{"formula": "crystalline MoC gate electrode on a-HfSiO4", "xc": "r²SCAN", "remark": "a learned potential made the glass; this method failed its lab check", "eWF [eV]": 4.758}
{"formula": "F5K2NbO", "sg": "I4", "xc": "r²SCAN", "shortest Nb–O distance [Å]": 1.76, "shortest Nb–F distance [Å]": 1.95, "shortest K–F distance [Å]": 2.69}
{"formula": "AsAu4Ba2Ge3", "sg": "P-4m2", "xc": "r²SCAN", "average Ba Bader charge [e]": 1.33, "average Au Bader charge [e]": -0.70, "average Ge Bader charge [e]": 0.11, "average As Bader charge [e]": -0.21}
{"formula": "ordered AgGaTe1.5S0.5", "sg": "C2", "case": "(001) surface plane, a half-occupied layer of Te termination above Ag, from the bulk band edges", "xc": "HSE", "surface ionisation energy [eV]": 6.03}
{"formula": "BaPdSr3", "sg": "Pm-3m", "xc": "r²SCAN", "L* value": 81, "CIE a*": -10, "CIELAB yellow-blue coordinate b*": 15, "metric chroma C*ab": 17}
{"formula": "Tl2TiI2Cl4", "sg": "I4/mmm", "xc": "r2SCAN+rVV10", "electron effective mass [m0]": 2.70}
{"formula": "F2N2Pd", "sg": "C2/m", "xc": "r2SCAN+rVV10", "calculated E_gap [eV]": 1.09}
{"formula": "Ag2Au3", "sg": "C2/m", "xc": "GGA-PBEsol", "lowest zone-center optical phonon frequency (negative if imaginary) [cm^-1]": 64.96}
{"formula": "CaIn3Pt2", "sg": "Pn-3m", "xc": "r²SCAN", "Ca 3d contribution to N(EF) in states per eV per Ca atom": 0.32, "Pt 5d contribution to N(EF) in states per eV per Pt atom": 0.21, "In 5s contribution to N(EF) in states per eV per In atom": 0.10, "In 5p contribution to N(EF) in states per eV per In atom": 0.67}
{"formula": "2H-MoS2", "sg": "P6_3/mmc", "case": "Be atom occupying a Mo lattice site (Be_Mo)", "xc": "r2SCAN+rVV10 with HSE06 band edges", "remark": "further charges may be stable", "unpaired electron count at charge -1": 1}
{"formula": "CrNbSi6Ta4", "sg": "P2/m", "xc": "r²SCAN", "N(E) within ~0.4 eV of EF [states/eV per atom]": 0.512, "DOS spin polarization near EF [%]": 2.19, "shear modulus (VRH average) [GPa]": 60.43, "E_VRH [GPa]": 158.8, "max. atomic spin moment ms [Bohr magnetons]": 2.889, "Poisson's ratio (Hill)": 0.314}
{"formula": "F5PtZn", "sg": "C2/c", "xc": "r²SCAN", "Bader volume averaged over Zn sites [Å³]": 9.9, "Bader volume averaged over Pt sites [Å³]": 15.7, "Bader volume averaged over F sites [Å³]": 14.5}
{"formula": "ordered Cd0.8Hg0.2S", "sg": "R3m", "xc": "PET-OMat-S (machine-learned potential)", "lowest zone-center optical phonon frequency (negative if imaginary) [cm^-1]": 24.27, "average lattice thermal conductivity at 300 K [W m⁻¹ K⁻¹]": 3.349, "phonon thermal conductivity κph in the plane normal to c at 300 K [W m⁻¹ K⁻¹]": 4.067, "c-axis κ_lat at 300 K [W m⁻¹ K⁻¹]": 1.914, "Tr(κL)/3 at 300 K with zero isotopic mass variance [W m⁻¹ K⁻¹]": 3.445}
{"formula": "FeHf8Te6", "sg": "Pmmn", "xc": "r²SCAN", "elastic constant C44 [GPa]": 28.7, "elastic constant C55 [GPa]": 38.1, "elastic constant C66 [GPa]": 49.0}
{"formula": "AuCuMnZn", "sg": "F-43m", "xc": "r²SCAN", "R(450 nm) [%]": 34, "R(550 nm) [%]": 69, "R(633 nm) [%]": 82, "R(650 nm) [%]": 83}
{"formula": "gamma-TiAl", "sg": "P4/mmm", "case": "Si substituting for Ti, 1 in 16", "xc": "SevenNet-l3i5 (machine-learned potential)", "substitutional energy [eV]": 0.12}
{"formula": "Ba4PdSr2", "sg": "C2/m", "xc": "r²SCAN", "remark": "metallic, and in good metals electrons carry most of the heat", "Pugh ratio (K/G)": 1.71, "longitudinal sound velocity [km s⁻¹]": 2.30, "shear-wave speed cs [km s⁻¹]": 1.32, "mean sound velocity vm [km s⁻¹]": 1.47, "T_Debye [K]": 114, "amorphous limit of the lattice thermal conductivity [W m⁻¹ K⁻¹]": 0.19}
{"formula": "Rb2GeClBr5", "sg": "I4mm", "xc": "r²SCAN", "remark": "doubtful", "orientationally averaged effective hole mass (harmonic average) [m0]": 1.137}
{"formula": "O12P3ScW", "sg": "R-3", "xc": "r²SCAN", "V/N [A^3/atom]": 14.2}
{"formula": "Cd2OSe", "sg": "Pnma", "xc": "HSE", "calculated E_gap [eV]": 0.41}
{"formula": "AlCu2Se4Tl", "sg": "I-42m", "xc": "SCAN", "formation energy per atom [eV per atom]": -0.48}
{"formula": "ErFO", "sg": "R-3m", "xc": "r²SCAN", "vibrational frequency with the highest IR intensity [cm^-1]": 222, "IR intensity of the most intense mode [km/mol]": 535, "IR intensity summed over all modes [km/mol]": 1478, "highest infrared-active longitudinal optical mode frequency [cm^-1]": 592}
{"formula": "AgSi3Y2", "sg": "P6/mmm", "case": "neutral Y vacancy (V_Y)", "xc": "r²SCAN", "total magnetic moment change ΔM upon vacancy formation [Bohr magnetons]": 0.00}
{"formula": "RbPaNb2O8", "sg": "P-3m1", "xc": "r²SCAN", "VB1–VB2 splitting [eV]": 0.04}